Computed values

Cs$_{2}$SrP$_{2}$O$_{7}$ (C2/c) | r²SCAN + spin-orbit coupling | spin splitting ΔE$_{VB}$ 0.00 meV | coefficient α of the SOC-induced valence-band spin splitting 0.00 eV Å | magnitude of the conduction-band spin splitting 0.00 meV | conduction-band spin-splitting constant α 0.00 eV Å